Simulation summary

formula & space group & functional & remark & result \\
\hline
calcium nickel germanide Ca$_{2}$Ni$_{3}$Ge$_{2}$ & Pmma, No. 51 & PBE & - & net moment 0.00 μB per formula unit \\
neodymium osmium rhodium boride NdOsRhB$_{2}$ & Fdd2, No. 43 & r²SCAN & 4f moments left out & net moment per formula unit 0.00 μB \\
strontium magnesium palladium germanide Sr$_{4}$Mg$_{2}$PdGe$_{3}$ & Immm, No. 71 & r²SCAN & - & magnetic moment 0.00 μB per formula unit \\
KGdCO$_{3}$F$_{2}$ & Fddd, No. 70 & r²SCAN & - & magnetic moment 7.00 μB per formula unit \\